- orthorhombic Sr3GeO in Imma, #74: r²SCAN and r²SCAN+rVV10 highest polar LO phonon frequency 360 1/cm
- rhombohedral Ra2GdBiO6 in R-3, #148: r²SCAN shifted to the HSE06 gap optical absorption edge at 10 μm⁻¹ (direct transitions only) 4.18 eV, α at 589 nm (direct transitions only) 0.00 per μm, ideal solar cell efficiency for a 0.5 μm thick absorber with direct absorption only 0.2 %